Compound  Symmetry  Functional  N(EF) [per eV per atom]
Y4Co7Si6  Im-3m  r²SCAN  0.61
CaAu2In5  Immm  r²SCAN  0.30